r²SCAN+rVV10 gives the tetragonal CoPt(001)/cubic Au(100) interface a work of interfacial separation of 3.54 J/m², a shortest nearest-neighbour distance across the interface of 2.55 Å and a Φ(CoPt) − Φ(Au) of -0.589 eV.
r²SCAN+rVV10 gives P6/mmm ScB2(0001) on 4H SiC(0001)A, fit 2 (remark: this method failed a lab check: work of separation) a work of interfacial separation of 4.71 J/m².
r²SCAN+rVV10 gives I4122 CdAs2(100) on Immm CsS(101) a work of interfacial separation of 0.559 J/m², a shortest nearest-neighbour distance across the interface of 2.52 Å and a dipole-induced potential shift at the interface of 2.26 eV.
r²SCAN+rVV10 gives C2/m Ti8Se3(20-1) on Fm-3m Cu(100), fit 2 a work of interfacial separation of 3.53 J/m², a shortest nearest-neighbour distance across the interface of 2.47 Å and a Φ(Ti8Se3) − Φ(Cu) of -0.898 eV.
r²SCAN+rVV10 gives the cubic HfN(100)/orthorhombic Ag2SiO3(001) interface (remark: this method failed a lab check: work of separation) a work of interfacial separation of 2.64 J/m².
r²SCAN+rVV10 predicts that the orthorhombic BiCuS2(001)/tetragonal AlGaAs2(001) [zincblende (100)] interface has a work of interfacial separation of 0.488 J/m², a shortest nearest-neighbour distance across the interface of 2.35 Å and a dipole-induced potential shift at the interface of -0.145 eV.
r²SCAN+rVV10 gives Rh(111) on LaScO3(001) (orthorhombic perovskite structure) (remark: this method failed a lab check: a work of adhesion's change between two substrates) a work of separation (WoS) of 1.67 J/m², an adhesion energy W_ad (capped at twice the metal's surface energy) of 1.67 J/m² and a wetting angle of 112 °.
r²SCAN+rVV10 predicts that Pnma NiGe(011) on R-3 MgPSe3(0001) (remark: this method failed a lab check: work of separation) has a work of interfacial separation of 0.30 J/m².
r²SCAN+rVV10 gives the rhombohedral TlBiS2(01-12)/tetragonal ThOSe(001) interface a work of interfacial separation of 0.75 J/m², a shortest nearest-neighbour distance across the interface of 2.91 Å and a dipole-induced potential shift at the interface of -0.31 eV.
r²SCAN+rVV10 predicts that the trigonal Ag2F(10-10)/trigonal MgBr2(0001) interface, lattice match 2 (remark: this method failed a lab check: work of separation) has a work of interfacial separation of 0.356 J/m².
r²SCAN+rVV10 predicts that the rhombohedral BiI3(01-12)/tetragonal BaSrTi2O6(110) [perovskite (100)] interface has a work of interfacial separation of 0.624 J/m², a shortest nearest-neighbour distance across the interface of 2.37 Å and a dipole-induced potential shift at the interface of 1.06 eV.
r²SCAN+rVV10 predicts that Fd-3m YIr2(110) on Pnma GeS(001) (remark: this method failed a lab check: work of separation) has a work of interfacial separation of 2.50 J/m².